{"compound": "WAu", "space_group": "Cmme", "method": "r2SCAN meta-GGA", "volumetric mass density [g/cm^3]": 19.00, "mean nearest-neighbor separation [Å]": 2.731, "length of lattice vector a [Å]": 3.263, "c-axis length [Å]": 9.154, "⟨d⟩ from the W site to its 12 NNs [Å]": 2.889}
{"compound": "NbCrCo₂", "space_group": "No. 156", "method": "r2SCAN meta-GGA", "volumetric mass density [g/cm^3]": 8.34, "ΔE vs. competing phases [meV atom⁻¹]": 97, "energy of cohesion [eV atom⁻¹]": 4.81, "DOS at the Fermi level [per eV per atom]": 0.67}